Q: What does r2SCAN give for RuHfP [#62]?
A: The nearest neighbours (Ru–P) is 2.39 Å and the nearest neighbours (Hf–P) is 2.73 Å.